Calculations on CaAg₃Zn₈ (P3m1) with r²SCAN yield a R at λ = 450 nm of 70 %, a R at λ = 550 nm of 69 %, a R at λ = 633 nm of 70 % and a R at λ = 650 nm of 70 %.
With GLLB-SC, we obtain for SrMg₅Se₆ (C2/m) a computed energy gap of 4.39 eV.
With HSE06, we obtain for YPTeS₃ (P-1) a computed minimum direct band gap of 1.68 eV, a computed E_gap with SO coupling of 1.55 eV and a computed minimum vertical band gap in the presence of SOC of 1.67 eV.
Calculations on mobile holes (h⁺) in β-cristobalite silica (Fd-3m) with HSE06 with spin–orbit coupling yield a largest ratio of power factor to scattering time at room temperature of 42 ×10¹⁰ W/(m K² s), a largest ratio of power factor to scattering time at 600 K of 69 ×10¹⁰ W/(m K² s) and a largest ratio of power factor to scattering time at 900 K of 84 ×10¹⁰ W/(m K² s).